Compound, Symmetry, System, Theory, Result
tetragonal La₂Mn₂O₃S₂, "I4/mmm, no. 139", -, DFT (LDA), largest on-site spin moment 4.488 Bohr magnetons
triclinic Ag-Zn-In compound Ag₃ZnIn, "P1̄, no. 2", (201) surface plane, DFT-r2SCAN, work function Φ 4.5 eV
monoclinic Ba₃Er₂Cu₂PtO₁₀, "C2/m, no. 12", -, DFT-r2SCAN, average on-site harmonic force constant for barium 107 N/m; average on-site harmonic force constant for erbium 233 N/m; average on-site harmonic force constant for copper 204 N/m; average on-site harmonic force constant for platinum 716 N/m; average on-site harmonic force constant for oxygen 167 N/m
tetragonal Fr₂TlF₄ (francium thallium fluoride), "I4/mmm, no. 139", -, DFT-r2SCAN, Im ε_inter at ħω = 0.5 eV 0.00; Im ε_inter at ħω = 0.75 eV 0.00; Im ε_inter at ħω = 1 eV 0.00; Im ε_inter at ħω = 1.25 eV 0.00; Im ε_inter at ħω = 1.5 eV 0.00; Im ε_inter at ħω = 2 eV 0.00